Computed values

With GGA-PBEsol, we obtain for Mg4RhPd2Au (R-3m) (+2% uniaxial strain along [0001]) a lowest optical phonon at the zone centre (negative if imaginary) of 78.37 cm⁻¹.

With GGA-PBEsol, we obtain for Cu2HgSnS4 (I-42m) (-0.8% uniaxial strain along [100]) a lowest optical phonon at the zone centre (negative if imaginary) of 44.71 cm⁻¹.

With GGA-PBEsol, we obtain for BaAl2S2Se2 (Cccm) a lowest optical phonon at the zone centre (negative if imaginary) of 34.65 cm⁻¹, a mean electronic relative permittivity of 5.025, a mean lattice thermal conductivity at 300 K of 2.350 W/(m K), a mean lattice thermal conductivity at 300 K with a single isotope of each element of 2.374 W/(m K) and a long-wavelength refractive index (mean over directions) of 2.242.

Calculations on AlHf4N4 (I4/m) with GGA-PBEsol yield a lowest optical phonon at the zone centre (negative if imaginary) of 126.7 cm⁻¹.

With SOGGA, we obtain for Sr2CaGaN3 (P4/mmm) a lowest optical phonon at the zone centre (negative if imaginary) of 76.64 cm⁻¹.

Calculations on Nb5Mo3 (P4/mmm) (under 3 GPa) with GGA-PBEsol yield a lowest optical phonon at the zone centre (negative if imaginary) of 59.89 cm⁻¹.

Experimentally, Zn2SiO4 (phase not stated) at ambient pressure has a size of the birefringence of 0.009 (at 589 nm, biaxial form). Experimentally, Zn2SiO4 (willemite, R-3) at ambient pressure has a refractive index of 1.691 (at 589 nm). With r2SCAN+D3(BJ)-ATM, we obtain for Zn2SiO4 (I-42d) (at 3 GPa) a lowest optical phonon at the zone centre (negative if imaginary) of 95.84 cm⁻¹, a mean electronic relative permittivity of 3.212, a long-wavelength refractive index (mean over directions) of 1.792 and a birefringence (extraordinary less ordinary index) of -0.021.

Calculations on BeZn3SeTe3 (Pmm2) with r²SCAN yield a lowest optical phonon at the zone centre (negative if imaginary) of 53.12 cm⁻¹, a mean electronic relative permittivity of 7.327 and a long-wavelength refractive index (mean over directions) of 2.707.

With HSE, we obtain for Ta2NbAsP2 (Amm2) (-2% [001] uniaxial strain) a lowest optical phonon at the zone centre (negative if imaginary) of 141.9 cm⁻¹.

With GGA-PBEsol, we obtain for PbCdSn2Se4 (C2/m) a lowest optical phonon at the zone centre (negative if imaginary) of 51.19 cm⁻¹.

Calculations on GaPOS3 (P1) with SevenNet-0 (machine-learned potential) yield a lowest optical phonon at the zone centre (negative if imaginary) of 74.08 cm⁻¹.

Calculations on CsLiH2 (R3m) with optB88-vdW yield a lowest optical phonon at the zone centre (negative if imaginary) of -170.1 cm⁻¹.

With SevenNet-0 (machine-learned potential), we obtain for In3GaP2Sb2 (R3m) (+2.4% biaxial strain in the (0001) plane) a lowest optical phonon at the zone centre (negative if imaginary) of 31.60 cm⁻¹.

Calculations on CaLaCu (Cmcm) with HSE12 yield a lowest optical phonon at the zone centre (negative if imaginary) of 49.29 cm⁻¹.

Calculations on VZn3 (Fm-3m) with GGA-PBEsol yield a lowest optical phonon at the zone centre (negative if imaginary) of 160.1 cm⁻¹.

With PET-OMat-S (machine-learned potential), we obtain for Ti2Mo2C3 (C2/m) (biaxial ε_∥ = +0.75%, (001) plane) a lowest optical phonon at the zone centre (negative if imaginary) of 171.2 cm⁻¹.